DFT results

At the r²SCAN level, SnZn2 [Cmcm, orthorhombic] shows a K0 of 68 GPa.